Calculated properties

As1 Fe2 Hf4 P1 (Pm) by r²SCAN → μ0M 0.002 T, spin polarization P at the Fermi energy 3 %
Cu2 F8 Sb1 (C2/m) by r²SCAN → μ0M 0.081 T, spin polarization P at the Fermi energy -100 %
Sr2MnScSe5 (Cmc21) by r²SCAN+rVV10 → μ0M 0.20 T, spin polarization P at the Fermi energy 100 %
Cu1 Mn1 Te3 (P-1) by r²SCAN → μ0M 0.28 T, spin polarization P at the Fermi energy -1 %
B2 Mn5 Sc2 W1 (P4/mbm) by r²SCAN → μ0M 0.89 T, spin polarization P at the Fermi energy -3 %
Au1 Fe3 Pd12 (P4/mmm) by r²SCAN → μ0M 0.70 T, spin polarization P at the Fermi energy -47 %
Co5 Cr2 Ir1 (Amm2) by r²SCAN → μ0M 0.29 T, spin polarization P at the Fermi energy -50 %
Ba1 F11 Pa2 (Ibam) by r²SCAN → μ0M 0.041 T, spin polarization P at the Fermi energy 100 %
Sc2 Zr1 (Cmcm) by r²SCAN → μ0M 0.097 T, spin polarization P at the Fermi energy -32 %
Eu1 I12 Sn5 (C2/m) by r²SCAN+rVV10 → μ0M 0.11 T
Co2 Fe6 N1 (I4/mmm) by r²SCAN → μ0M 2.35 T, spin polarization P at the Fermi energy 3 %
Mn2 Sn1 Te4 (Pnma) by r²SCAN+rVV10 → μ0M 0.00 T, spin polarization P at the Fermi energy -37 %
plutonium monotelluride (Pm-3m) by r²SCAN+rVV10 → μ0M 1.27 T, spin polarization P at the Fermi energy 100 %
Ag1 Cu1 O4 Sb1 (Imma) by r²SCAN → μ0M 0.13 T
Ru2Br3Cl3 (Pm) by r²SCAN+rVV10 → μ0M 0.041 T, spin polarization P at the Fermi energy -56 %
Ni3 Se8 (R-3) by r²SCAN → μ0M 0.053 T, spin polarization P at the Fermi energy 40 %
Fe1 Nb2 Ta5 (Pbam) by r²SCAN → μ0M 0.020 T, spin polarization P at the Fermi energy -3 %
CsNa2(CO3)2 (C2/m) by r²SCAN → μ0M 0.070 T, spin polarization P at the Fermi energy -100 %
Cr3SeBr7 (P3m1) by r²SCAN+U+rVV10 → μ0M 0.37 T
manganese uranate (Imma) by r²SCAN+U → μ0M 0.74 T
CuMnCr4S8 (F-43m) by r²SCAN → μ0M 0.75 T, spin polarization P at the Fermi energy 100 %
caesium manganate (Pnma) by r²SCAN+U → μ0M 0.079 T
La2Y4Sn3O2 (I4/mmm) by r²SCAN → μ0M 0.051 T, spin polarization P at the Fermi energy 22 %
Ag1 Cu1 Pd6 (P4/mmm) by r²SCAN → μ0M 0.055 T, spin polarization P at the Fermi energy -7 %
Be1 Ce1 H5 (Imm2) by r²SCAN → μ0M 0.21 T, spin polarization P at the Fermi energy 87 %
F2 Mn3 O4 (P2_1/c) by r²SCAN+U → μ0M 1.38 T, spin polarization P at the Fermi energy 100 %
Cs2NaAmCl6 elpasolite by r²SCAN+rVV10 → μ0M 0.22 T
double perovskite Sr2CaReO6 by r²SCAN → μ0M 0.085 T, spin polarization P at the Fermi energy 100 %
F7 Pu1 Rb3 (Cm) by r²SCAN → μ0M 0.20 T
cobalt(II) phosphide (P-4m2) by r²SCAN → μ0M 0.045 T, spin polarization P at the Fermi energy -10 %
Cu1 K1 Pu1 S2 Se1 (P2_1/m) by r²SCAN+rVV10 → μ0M 0.32 T, spin polarization P at the Fermi energy 76 %
Ga1 Ni6 Sc12 (Im-3) by r²SCAN → μ0M 0.071 T, spin polarization P at the Fermi energy -28 %